Simulation summary

Task: estimate the r²SCAN+U result for Rh3Fe2LiO8 (P4332).
Answer: shear modulus 62 GPa and Young's modulus 168 GPa

Q: What does r2SCAN meta-GGA give for Rb2Hf3OF12 (R-3m)?
A: The shear modulus is 37.3 GPa, the Young's modulus is 94.1 GPa, the Poisson ratio is 0.26, the density is 6.20 g/cm³, the hydrostatic bulk modulus is 58.9 GPa and the universal anisotropy index is 1.3.

Q: What does GGA-PBEsol give for langasite-type Ga2Sr3Ge4O14?
A: The shear modulus is 50 GPa and the Young's modulus is 130 GPa.

Task: estimate the r²SCAN+rVV10 result for CdMg2TeSe2 (Cmc21).
Answer: shear modulus 15 GPa and Young's modulus 40 GPa

Q: What does r2SCAN meta-GGA give for Mn3CrP4 (Pm)?
A: The shear modulus is 73 GPa.

Task: estimate the r2SCAN meta-GGA result for Re2Ho5O12 (C2/m).
Answer: shear modulus 84.1 GPa, Young's modulus 219 GPa, Poisson ratio 0.30, density 9.44 g/cm³, hydrostatic bulk modulus 186 GPa and universal anisotropy index 0.44

Q: What does r²SCAN+rVV10 give for Bi4Pb7Te11Se2 (C2/m)?
A: The shear modulus is 18 GPa and the Young's modulus is 46 GPa.

Task: estimate the r2SCAN meta-GGA result for Rh2YP2 (P4/nmm).
Answer: shear modulus 61.6 GPa, Young's modulus 165 GPa, Poisson ratio 0.34, density 7.45 g/cm³, hydrostatic bulk modulus 175 GPa and universal anisotropy index 0.15

Q: What does r2SCAN meta-GGA give for LaMg2Ge2 (P4/mmm)?
A: The shear modulus is 48.5 GPa, the Young's modulus is 117 GPa, the Poisson ratio is 0.20, the density is 4.92 g/cm³, the hydrostatic bulk modulus is 65.6 GPa and the universal anisotropy index is 0.22.

Q: What does r2SCAN meta-GGA give for TaZr2C2 (C2/c)?
A: The shear modulus is 130 GPa, the Young's modulus is 317 GPa, the Poisson ratio is 0.22, the density is 8.71 g/cm³, the hydrostatic bulk modulus is 188 GPa and the universal anisotropy index is 0.34.

Task: estimate the r2SCAN meta-GGA result for Mo7TaK8O24 (Pm-3m).
Answer: shear modulus 129 GPa and Young's modulus 321 GPa

Task: estimate the r2SCAN meta-GGA result for Pt9Cr2Hf (P4/mmm).
Answer: shear modulus 93.8 GPa, Young's modulus 249 GPa, Poisson ratio 0.33, density 18.5 g/cm³, hydrostatic bulk modulus 239 GPa and universal anisotropy index 0.20

Task: estimate the r²SCAN+rVV10 result for Y5Sb4Te (I4/m).
Answer: shear modulus 42.0 GPa, Young's modulus 104 GPa, Poisson ratio 0.24, density 5.98 g/cm³, hydrostatic bulk modulus 66.7 GPa and universal anisotropy index 1.1

Task: estimate the r2SCAN meta-GGA result for SrCaRh2In4 (Amm2).
Answer: shear modulus 26.6 GPa, Young's modulus 70.0 GPa, Poisson ratio 0.32, density 7.12 g/cm³, hydrostatic bulk modulus 61.1 GPa and universal anisotropy index 1.9

Q: What does r2SCAN meta-GGA give for Ba2Mg12Si7 (P-6)?
A: The shear modulus is 40.4 GPa, the Young's modulus is 97.0 GPa, the Poisson ratio is 0.20, the density is 2.76 g/cm³, the hydrostatic bulk modulus is 54.3 GPa and the universal anisotropy index is 0.09.

Task: estimate the r2SCAN meta-GGA result for Au8Ag2Mg (C2/m).
Answer: shear modulus 30.3 GPa, Young's modulus 84.5 GPa, Poisson ratio 0.40, density 15.8 g/cm³, hydrostatic bulk modulus 134 GPa and universal anisotropy index 0.73

Task: estimate the r2SCAN meta-GGA result for Fe2Mn5S8 (P2).
Answer: shear modulus 17 GPa and Young's modulus 46 GPa

Task: estimate the r2SCAN meta-GGA result for LaY2Co6 (P6/mmm).
Answer: shear modulus 44.0 GPa, Young's modulus 115 GPa, Poisson ratio 0.31, density 6.76 g/cm³, hydrostatic bulk modulus 96.1 GPa and universal anisotropy index 0.28

Q: What does r²SCAN+D4 give for LaSb3O9 (Cmcm)?
A: The shear modulus is 60 GPa and the Young's modulus is 160 GPa.

Q: What does r2SCAN meta-GGA give for NaW2O9As (P212121)?
A: The shear modulus is 36.0 GPa, the Young's modulus is 86.9 GPa, the Poisson ratio is 0.21, the density is 5.71 g/cm³, the hydrostatic bulk modulus is 48.4 GPa and the universal anisotropy index is 2.1.

Task: estimate the r²SCAN+rVV10 result for PtI3 (C2/c).
Answer: shear modulus 14.7 GPa, Young's modulus 36.3 GPa, Poisson ratio 0.23, density 7.21 g/cm³, hydrostatic bulk modulus 21.3 GPa and universal anisotropy index 0.48
Measurements on it find a density of 7.414 g/cm³.

Q: What does r2SCAN meta-GGA give for ZnSc8Hf3Zr4N16 (R3m)?
A: The shear modulus is 169 GPa and the Young's modulus is 408 GPa.

Q: What does r2SCAN meta-GGA give for CsIrTaO6 (Imma)?
A: The shear modulus is 80 GPa and the Young's modulus is 198 GPa.

Task: estimate the r2SCAN meta-GGA result for Cu4Sr2GeSb3 (P-4m2).
Answer: shear modulus 27.6 GPa, Young's modulus 73.3 GPa, Poisson ratio 0.33, density 6.75 g/cm³ and hydrostatic bulk modulus 70.3 GPa